| crystal | space group | system | theory | result |
|---|---|---|---|---|
| tetragonal V8Si8As7Te | P4mm | (001)-oriented surface, slab: large | RPBE | H adsorption energy (RPBE) 0.03 eV; RPBE-calculated adsorption energy E_ads for OH 0.35 eV; energy of adsorption of H minus that of OH using the Hammer–Hansen–Nørskov revised PBE (RPBE) functional -0.33 eV |
| cubic Pd2MnSn | Fm-3m | (110)-oriented surface | RPBE | H adsorption energy (RPBE) -0.18 eV |